crystal; symmetry; method; result
hexagonal InBN₂; P6̄m2; DFT (LDA); "cell volume 57.82 Å³; number of atoms in the cell 4; volume per atom 14.45 Å³"
CdHgSe2; P4/mmm; DFT (PBEsol); "conventional cell volume 90.16 Å³; number of atoms in the cell 4"